DFT results

ordered Sr$_{0.25}$Ca$_{0.75}$Si$_{2}$ (C222) / PBEsol / unit cell volume (24 atoms) 497.4 Å³